| crystal | space group | method | result |
|---|---|---|---|
| BeCu2BS4 | I-42m, tetragonal | DFT-r2SCAN | conventional cell volume (Z = 2) 239.8 Å³ |
| SnCo2CaO6 | R32, rhombohedral | DFT-PBEsol | conventional cell volume (hexagonal axes) 293.9 Å³; number of atoms in the cell 30 |